Task: estimate the r2SCAN result for Rb2Ti4O9 [C2/m].
Answer: energy above hull 0.0 meV/atom, cohesive energy 6.16 eV/atom and density 4.01 g/cm³

Q: What does r2SCAN give for Ti₂Cd [I4/mmm]?
A: The unscreened plasma energy of free electrons is 3.28 eV, the least unscreened plasma energy over polarisations is 3.04 eV, the lowest plasmon is 12.38 eV, the sunlight absorbed by an opaque piece is 40 %, the daylight through a 10 nm film is 18 % and the width of hyperbolic range is 0.00 eV.

Q: What does r2SCAN give for AuNpN [P4/nmm]?
A: The absorption of a small sphere in water (400 to 700 nm) is 16 μm²/μm³ and the absorption of a small sphere in water (700 to 1350 nm) is 4.4 μm²/μm³.

Task: estimate the r2SCAN+rVV10 result for ordered GeSe₀.₂₅S₀.₇₅ [P1̄] (absolute temperature 300 K).
Answer: median speed (heat carriers along the best direction) 1.8 km/s and median lifetime (heat carriers along the best direction) 12 ps

Task: estimate the MS1 result for ordered MgSi₀.₅Ge₀.₅PAs [P1] (P1 ordered phase, 50% dissimilar pairs) (remark: doubtful: it includes the strain energy of another functional's geometry).
Answer: formation energy -0.4 eV per atom

Task: estimate the HSE06 result for Sr2PtAl [R3m] (+2.4% biaxial strain in the (0001) plane).
Answer: density of states within about 0.2 eV of the Fermi level 0.682 states/eV per atom, mean Fermi velocity 5.335 10⁵ m/s and mean in-plane stress, positive in tension 1.730 GPa

Q: What does r2SCAN+rVV10 give for La₃Ag [R3̄c]?
A: The formation energy is -0.1 eV per atom.

Task: estimate the r2SCAN result for CaMgAg₄In₂ [R3̄m].
Answer: colour CIELAB (L*) 88, colour CIELAB (a*) -2, colour CIELAB (b*) 7 and colour CIELAB (C*) 7

Task: estimate the r2SCAN+rVV10 shifted to the HSE06 gap result for RbAgGa₂Cl₈ [P3̄].
Answer: refractive index at long wavelengths 1.74, electronic permittivity 3.02, refractive index at 589 nm 1.76, birefringence at long wavelengths 0.006, birefringence at 589 nm 0.007 and Abbe number 41

Task: estimate the r2SCAN result for a (101)-oriented surface of Ca₂Ge [Pnma] (CaGe-terminated, with Ca beneath, from the bulk band edges).
Answer: surface ionization energy 3.1 eV

Task: estimate the r2SCAN+rVV10 with HSE06 band edges result for the Ca₂V₂O₇ (001)/Ga₂AsP (100) [zincblende (110)] heterojunction.
Answer: valence offset (film less substrate) -3.71 eV and conduction offset (film less substrate) -0.965 eV

Task: estimate the PBEsol result for LaTi₂Ge₄ [I4/mmm].
Answer: volume 18 Å³ per atom

Task: estimate the PET-OMat-S (machine-learned potential) result for TaWAl₂ [Pm].
Answer: lowest optical phonon at the zone centre (negative if imaginary) 120.8 cm⁻¹

Q: What does r2SCAN give for Zr₅Si₃N [P6₃/mcm]?
A: The plasma energy is 2.7 eV, the root mean square Fermi speed is 0.38 ×10⁶ m/s, the states of both spins at Fermi level is 0.32 per eV per atom, the electron phonon coupling lambda is 0.45, the transport electron phonon coupling is 0.45 and the phonon energy below which half of the transport coupling lies is 16 meV.

Task: estimate the r2SCAN result for monoclinic KErW₂O₈ (absolute temperature 600 K).
Answer: cubic forces at classical thermal displacements percent of harmonic 20, four phonon percent of heat carrying phonons scattering 18 and tunnelling percent of conductivity 33

Q: What does r2SCAN+rVV10 give for Ca₂InBi₄ [I4/mmm]?
A: The electrons per atom (filled shells, In 5s) is 1.6, the band centre from the Fermi level (filled shells, In 5s) is -4.69 eV, the electrons per atom (filled shells, In 5p) is 1.9, the electrons per atom (filled shells, Bi 6s) is 1.9, the band centre from the Fermi level (filled shells, Bi 6s) is -10.82 eV and the electrons per atom (filled shells, Bi 6p) is 3.6.

Q: What does r2SCAN give for a (100)-oriented surface of CuTi₂O₂(PO₄)₂ [P2₁/c] (terminated by a half-occupied layer of Cu, with O beneath, from the bulk band edges)?
A: The surface ionization energy is 7.7 eV.

Task: estimate the r2SCAN result for Pt₅Zn₂Al [Pbam].
Answer: resistivity times mean free path along worst axis 21.5 ×10⁻¹⁶ Ω m²

Q: What does r2SCAN give for Ag(O2)F [C2221]?
A: The highest phonon frequency is 1414 cm-1, the mean phonon frequency is 264 cm-1, the Debye temperature of the mean phonon frequency is 506 K, the widest phonon gap is 979 cm-1, the zero point energy is 49.0 meV/atom and the isochoric specific heat at 298 K is 0.542 J/(g K).

Q: What does r2SCAN give for a (100)-oriented surface of Co₂₁Ge₂B₆ [Fm3̄m] (terminated by 2 Ge, with B beneath and, on the other side, B-terminated, with 4 Co beneath)?
A: The mean surface energy is 2.31 J/m² and the mean tensile surface stress averaged over directions is 0.9 N/m.

Task: estimate the r2SCAN result for a (100)-oriented surface of cementite-type Cr₃C (Cr-terminated, with C beneath).
Answer: surface energy 3.1 J/m²

Task: estimate the r2SCAN + SOC result for conduction electrons in ordered ZnTe₀.₅Se₀.₅ [Cm].
Answer: Seebeck coefficient at 300 K (doping 1e+18 per cm³) -229 μV/K, Seebeck coefficient at 300 K (doping 1e+19 per cm³) -79 μV/K and Seebeck coefficient at 300 K (doping 1e+20 per cm³) -25 μV/K

Task: estimate the r2SCAN result for Ta6PtSn [Pm-3].
Answer: absorption of a small sphere in water (400 to 700 nm) 12 μm²/μm³ and absorption of a small sphere in water (700 to 1350 nm) 3.1 μm²/μm³

Task: estimate the r2SCAN+rVV10 result for C₆H₈CuIN₂ [P2₁/c].
Answer: formation energy -0.1 eV per atom